| Compound | Space group | Method | Remark | Magnetic moment [μB per formula unit] |
|---|---|---|---|---|
| AsNV3 | #63 | PBEsol | - | 0.00 |
| NiAs-type BaO | P63/mmc | HSE06 | - | 0.00 |
| CuF8Sb2 | #12 | r2SCAN+rVV10 | - | 0.00 |
| Mn3Ti2W | #123 | BEEF-vdW | another spin order may be lower | 0.53 |
| HfMo2 | #227 | LDA | - | 0.00 |
| calcium monophosphide | #225 | r2SCAN | the magnetic order is undecided | 0.00 |
| GeIO6Rb | #149 | r2SCAN+rVV10 | - | 0.00 |
| BaCdSb2 | #139 | r2SCAN+rVV10 | - | 0.00 |